Computed values

Crystal	Symmetry	Functional	Unit cell volume (8 atoms) [Å³]
AlB3N4	P-43m	GFN1-xTB (tight binding)	57.88